## TiGa3–Ga2AsP (001) interface
r²SCAN results
energy per unit interface area: 0.98 J m-2

## trigonal As2O6Sr [P-31m, #162]
DD-RSH-CAM results
calculated fundamental gap at the DD-RSH-CAM level: 7.69 eV

## cubic IrNbZn2 [F-43m, #216]
r²SCAN results
4d orbital population per Nb atom (occupied states): 4.8
occupied Nb 4d band center relative to the valence band maximum: -2.67 eV
5d orbital population per Ir atom (occupied states): 8.1
occupied Ir 5d band center relative to the valence band maximum: -3.15 eV
3d orbital population per Zn atom (occupied states): 10
occupied Zn 3d band center relative to the valence band maximum: -7.53 eV

## HfZrW4 [F-43m]
SevenNet-l3i5 (machine-learned potential) results
atomic volume: 18.6 Å³/atom

## trigonal Cd3S2Se4Sn3 [P-3m1, #164]
PET-OMAD-S (machine-learned potential) results
lowest zone-center optical phonon frequency (negative if imaginary): 33.92 1/cm

## monoclinic In2SnTe4Th [P2/m, #10]
r2SCAN+rVV10 results
E above hull: 94 meV/atom
cohesive energy (E_coh): 3.80 eV atom⁻¹
density: 6.51 g/cm^3
formation energy per atom including spin-orbit coupling: -0.651 eV atom⁻¹

## K3HoV2O8 [P-3m1]
r²SCAN results
n-type DOS effective mass: 2.8 m_0
300 K effective density of conduction-band states NC: 1.2e+20 cm^-3
energy distance from the lowest conduction band to the next: 0.00 eV
mh*: 3.3 m_0
m*_DOS,h: 9.5 m_0
effective density of states in the valence band at 300 K: 7.3e+20 cm^-3

## MgZr2Ni9 [P4/mmm]
r²SCAN results
g(EF): 0.39 per eV per atom

## rhombohedral Ba2Ca3Sr3 [R32, #155]
r²SCAN results
5p orbital population per Ba atom (occupied states): 6.0
occupied Ba 5p band center relative to the Fermi level: -14.70 eV

## InAs0.875Sb0.125/In0.0625Al0.9375Sb on AlSb(001)
HSE06 + SOC results
conduction band offset Ec(In0.0625Al0.9375Sb) − Ec(InAs0.875Sb0.125): 1.454 eV
valence band offset Ev(InAs0.875Sb0.125) − Ev(In0.0625Al0.9375Sb): -0.066 eV
calculated Eg(InAs0.875Sb0.125): 0.102 eV
calculated Eg(In0.0625Al0.9375Sb): 1.491 eV

## Y2Rh3Sn5 [Cmc21]
LDA results
density of states within about 0.4 eV of the Fermi energy: 0.448 states/eV per atom

## orthorhombic Au3Mn2Zn [Cmmm, #65]
r²SCAN results
mean Mn Bader volume: 11.2 Å3
mean Au Bader volume: 21.1 Å3
mean Zn Bader volume: 11.7 Å3

## rhombohedral Ag7Na6 [R-3m, #166]
optB88-vdW results
density: 5.16 g/cm^3
energy relative to the most stable decomposition products: 4 meV/atom
DOS at EF: 0.32 per eV per atom

## Tl3Mn2NpSe6 [C2/m]
r2SCAN+rVV10 results
calculated energy gap: 0.00 eV

## In2Ga2Al3P7 [R3m]
PBEsol results
lowest zone-center optical phonon frequency (negative if imaginary): 38.88 1/cm

## tetragonal Ga5IrLa [P4/mmm, #123]
r²SCAN results
electronic density of states N(EF) with SO coupling: 0.29 per eV per atom